Y4GeTe3 (Pm-3m) / r2SCAN / formation energy per atom: -1.45 eV per atom
Cu4CdSn (C2/m) / PET-MAD-S 1.6 (machine-learned potential) / formation energy per atom: 0.08 eV per atom
Mg6Ni7Al16 (Fm-3m) / r2SCAN / formation energy per atom: -0.40 eV per atom
CaIrN (P4_2/mmc) / r2SCAN / formation energy per atom: -0.76 eV per atom
orthorhombic La2CoO4 (Cmce) / r2SCAN+U / formation energy per atom: -3.03 eV per atom
C12H7Br3O (P-1) / r2SCAN+rVV10 / formation energy per atom: 0.00 eV per atom
NaPbSb (P4/nmm) / r2SCAN+rVV10 (remark: doubtful: it includes the strain energy of another functional's geometry) / formation energy per atom: -0.20 eV per atom
Sc6Pt2In (Immm) / r2SCAN / formation energy per atom: -0.80 eV per atom